Calculated properties

According to PET-OMAD-S (machine-learned potential), Au5Zn2 (C2/c) has a cell volume (28 atoms) of 449.7 Å³. At the SevenNet-l3i5 (machine-learned potential) level, AlGaN10Sc6Y2 (P1, No. 1) shows a cell volume (20 atoms) of 237.1 Å³. According to DFT (PBE), CeTiO2S (P4/mmm) has a cell volume of 75.32 Å³, a number of formula units Z of 1 and a volume per atom of 15.06 Å³. According to DFT-LDA, CGePbSe (P3m1, No. 156) has a cell volume (Z = 1) of 76.76 Å³. According to vdW-DF2, AgAu5In (Cm) has a cell volume (14 atoms) of 297.8 Å³. According to DFT (PBE), RbSnBr3 (rubidium tin tribromide) (Pm-3m, No. 221) has a cell volume of 200.6 Å³ and a number of atoms in the cell of 5. At the r2SCAN meta-GGA level, Ni2SSe (P-4m2, No. 115) shows a cell volume of 68.00 Å³ and a number of formula units Z of 1. At the r²SCAN+rVV10 level, KSmO2 (potassium samarium oxide) (R-3m, No. 166) shows a cell volume (hexagonal axes) of 202.1 Å³, a number of atoms in the cell of 12 and a volume per atom of 16.84 Å³.